Crystal, Symmetry, measured, Method, Result
tetragonal WZnMg2N4, #121, -, r2SCAN, heat capacity at 50 K and constant volume 19.2 J/(mol K); heat capacity at 100 K and constant volume 54.4 J/(mol K); heat capacity at 200 K and constant volume 109.6 J/(mol K); heat capacity at 298 K and constant volume 143.2 J/(mol K); heat capacity at 600 K and constant volume 180.8 J/(mol K); heat capacity at 1000 K and constant volume 192.0 J/(mol K)
monoclinic Al5Zn6Ag, #12, -, r2SCAN, energy above the convex hull 47 meV/atom; cohesive energy E_c 2.44 eV per atom; electronic density of states at the Fermi level N(E_F) 0.27 per eV per atom; bare electronic specific heat coefficient γ 7.7 mJ/(mol K²); density 5.72 g/cc
orthorhombic Y4Sb3P, #65, -, r2SCAN+rVV10, energy above the convex hull 45 meV/atom; cohesive energy E_c 5.14 eV per atom; electronic density of states at the Fermi level N(E_F) 0.12 per eV per atom; bare electronic specific heat coefficient γ 2.24 mJ/(mol K²); density 5.62 g/cc; formation energy with SOC -1.482 eV per atom
monoclinic vanadium(V) oxide (V2O5), #12, V2O5 (Pmmn): heat capacity = 132.7 J/(mol K) (298.15 K), "a learned potential, harmonic, at constant volume, on a structure that the potential relaxed and DFT didn't", "lattice specific heat C_v at 298 K (harmonic phonons, ML potential) 123.9 J/(mol K)"